Calculated properties

At the r2SCAN level, PrPtSi (I41md) shows a Pr-5d N(E_F) per eV per Pr atom of 0.81, a Pt-5d N(E_F) per eV per Pt atom of 0.32 and a Si-3p N(E_F) per eV per Si atom of 0.67.
According to r2SCAN, Sc3MgGa12 (P4/mmm) has a Sc-3d N(E_F) per eV per Sc atom of 0.60, a Ga-4s N(E_F) per eV per Ga atom of 0.13 and a Ga-4p N(E_F) per eV per Ga atom of 0.26.
According to r2SCAN, Mg2Pd2Sn (Immm) has a Pd-4d N(E_F) per eV per Pd atom of 0.21, a Sn-5s N(E_F) per eV per Sn atom of 0.059 and a Sn-5p N(E_F) per eV per Sn atom of 0.70.
At the r²SCAN+rVV10 level, SrLa2Te3 (P-3m1) shows a Sr-4d N(E_F) per eV per Sr atom of 0.24, a La-5d N(E_F) per eV per La atom of 0.87, a La-4f N(E_F) per eV per La atom of 0.20, a Te-5s N(E_F) per eV per Te atom of 0.002 and a Te-5p N(E_F) per eV per Te atom of 0.042.
According to r2SCAN, FePd6Bi (Fm-3m) has a Fe-3d N(E_F) per eV per Fe atom of 0.35, a Pd-4d N(E_F) per eV per Pd atom of 0.10, a Bi-6s N(E_F) per eV per Bi atom of 0.022 and a Bi-6p N(E_F) per eV per Bi atom of 0.18.
At the r2SCAN level, Sr3Sn4Bi (I4/mcm) shows a Sr-4d N(E_F) per eV per Sr atom of 0.29, a Sn-5s N(E_F) per eV per Sn atom of 0.057, a Sn-5p N(E_F) per eV per Sn atom of 0.41, a Bi-6s N(E_F) per eV per Bi atom of 0.005 and a Bi-6p N(E_F) per eV per Bi atom of 1.47.
According to r2SCAN, MgIr8 (I4/mmm) has an Ir-5d N(E_F) per eV per Ir atom of 0.85.
At the r2SCAN level, Rb3CdF6 (P21/c) shows a Cd-4d N(E_F) per eV per Cd atom of 1.51 and a F-2p N(E_F) per eV per F atom of 1.10.
According to r2SCAN, SrMg2Au4Zn (R-3m) has a Sr-4d N(E_F) per eV per Sr atom of 0.49, an Au-5d N(E_F) per eV per Au atom of 0.038 and a Zn-3d N(E_F) per eV per Zn atom of 0.004.
At the r2SCAN level, SrPd2Al2 (I4/mmm) shows a Sr-4d N(E_F) per eV per Sr atom of 0.43, a Pd-4d N(E_F) per eV per Pd atom of 0.20 and an Al-3p N(E_F) per eV per Al atom of 0.48.
According to r2SCAN, MgZr (Pmmn) has a Zr-4d N(E_F) per eV per Zr atom of 0.99.
At the r2SCAN level, Ti3CSe3 (P21/m) shows a Ti-3d N(E_F) per eV per Ti atom of 0.54, a C-2p N(E_F) per eV per C atom of 0.023 and a Se-4p N(E_F) per eV per Se atom of 0.10.
According to r2SCAN, Y2CrAuC (P4/mmm) has an Y-4d N(E_F) per eV per Y atom of 0.39, a Cr-3d N(E_F) per eV per Cr atom of 0.31, an Au-5d N(E_F) per eV per Au atom of 0.065 and a C-2p N(E_F) per eV per C atom of 0.091.
According to r2SCAN, YPd2Ag3 (P6/mmm) has an Y-4d N(E_F) per eV per Y atom of 0.66, a Pd-4d N(E_F) per eV per Pd atom of 0.15 and an Ag-4d N(E_F) per eV per Ag atom of 0.058.
At the r2SCAN level, La2Ni12P5 (P21/m) shows a La-5d N(E_F) per eV per La atom of 0.44, a La-4f N(E_F) per eV per La atom of 0.081, a Ni-3d N(E_F) per eV per Ni atom of 0.74 and a P-3p N(E_F) per eV per P atom of 0.40.
At the r²SCAN+rVV10 level, InCrTe4 (C2/m) shows an In-5s N(E_F) per eV per In atom of 0.043, an In-5p N(E_F) per eV per In atom of 0.14, a Cr-3d N(E_F) per eV per Cr atom of 0.27, a Te-5s N(E_F) per eV per Te atom of 0.017 and a Te-5p N(E_F) per eV per Te atom of 0.66.